First-principles data

Crystal	Symmetry	Case	Functional	Result
tetragonal Hf5In4Zn	P4/mmm	-	r2SCAN	5p orbital population per In atom (occupied states) 2.3; centroid of the occupied In 5p PDOS (EF = 0) -3.20 eV
tetragonal Cu4Pd3Pt	P4/mmm	-	r2SCAN	spectral reflectance R(λ) at 450 nm 55 %; spectral reflectance R(λ) at 550 nm 57 %; spectral reflectance R(λ) at 633 nm 63 %; spectral reflectance R(λ) at 650 nm 63 %
RbK3Mg2Sn2	Pm	-	r2SCAN	VB1–VB2 splitting 0.26 eV
Sc2GeTe4	C2/m	(100) surface, ending in half a plane of Ge over Te, from the bulk band edges	HSE06	surface ionization energy 4.94 eV